First-principles data

| formula | symmetry | theory | result |
|---|---|---|---|
| NaFe4B4 | P4_2/n | r²SCAN | magnetisation μ0M in r2SCAN 0.00 T |
| MnPo2 | R-3m | r²SCAN | magnetisation μ0M in r2SCAN 0.42 T; self-consistent anisotropy field in r2SCAN 146.6 T; self-consistent bound on the energy product in r2SCAN 36 kJ/m³; self-consistent magnetic hardness κ in r2SCAN 13.15 |